{"compound": "Hf1 O6 Sr2 Zr1", "space_group": "Pmm2", "method": "MACE-MPA-0 (machine-learned potential)", "cell volume [Å³]": 145.7, "number of formula units Z": 1}
{"compound": "Ni2Pd", "space_group": "Fd-3m", "method": "DFT-r2SCAN", "cell volume (24 atoms) [Å³]": 290.4}
{"compound": "BaSeCl6", "space_group": "R-3m", "method": "r2SCAN+rVV10", "cell volume (hexagonal axes) [Å³]": 629.3, "number of formula units Z": 3}
{"compound": "rocksalt cesium hydride", "method": "DFT (LDA)", "cell volume (8 atoms) [Å³]": 246.4}
{"compound": "Al1 Hg1 S1 Sb1", "space_group": "R3m", "method": "DFT-r2SCAN", "cell volume (hexagonal axes, 12 atoms) [Å³]": 334.4, "volume per atom [Å³]": 27.87}
{"compound": "WTaSe2Te2", "space_group": "P3m1", "method": "rev-vdW-DF2", "cell volume (6 atoms) [Å³]": 142.1}
{"compound": "O8 P1 Sc2 V1", "space_group": "I-4m2", "method": "DFT-PBEsol", "cell volume [Å³]": 265.5, "number of atoms in the cell": 24}
{"compound": "Re1 Si1 Ti1", "space_group": "P-62m", "method": "DFT-r2SCAN", "cell volume (Z = 3) [Å³]": 128.4}
{"compound": "Ir1 Si1 Y2", "space_group": "Amm2", "method": "WC", "cell volume [Å³]": 170.6, "number of atoms in the cell": 8, "volume per atom [Å³]": 21.33}
{"compound": "Al1 Mo8", "space_group": "I4/mmm", "method": "DFT-PBEsol", "cell volume (18 atoms) [Å³]": 273.8}
{"compound": "As3 Li4 P1 Se8", "space_group": "Cm", "method": "DFT-PBEsol", "cell volume [Å³]": 648.2, "number of atoms in the cell": 32, "volume per atom [Å³]": 20.26}
{"compound": "B3 C1 Co4 W4", "space_group": "Pm", "method": "DFT-r2SCAN", "cell volume (12 atoms) [Å³]": 119.8, "volume per atom [Å³]": 9.980}